Computed values

EuRu2Ge2 (I4/mmm) / r²SCAN / V_zz(Eu): -18.3 ×10²¹ V/m² / asymmetry parameter of the electric field gradient at Eu: 0.00 / magnitude of the Eu quadrupole coupling constant: 399 MHz / highest nuclear quadrupole resonance frequency of europium: 120 MHz / V_zz(Ru): 5.99 ×10²¹ V/m² / asymmetry parameter of the electric field gradient at Ru: 0.00
MgRh2SnO6 (R3) / r²SCAN / ν of the strongest IR band: 546 cm^-1 / infrared intensity I_IR of the strongest IR-active phonon: 1654 km/mol / total IR intensity: 5264 km/mol / maximum polar-mode LO frequency ω_LO: 658 cm^-1
YCu₄Zn₂ (I4/mmm, tetragonal) / SevenNet-0 (machine-learned potential) / formation energy from the elements: -0.21 eV atom⁻¹
CaMn(PO4)2 (P-3) / r²SCAN+U / V_zz(Ca): 0.54 ×10²¹ V/m² / asymmetry parameter of the electric field gradient at Ca: 0.00 / magnitude of the Ca quadrupole coupling constant: 0.531 MHz / highest nuclear quadrupole resonance frequency of calcium: 0.114 MHz / V_zz(Mn): -1.34 ×10²¹ V/m² / asymmetry parameter of the electric field gradient at Mn: 0.00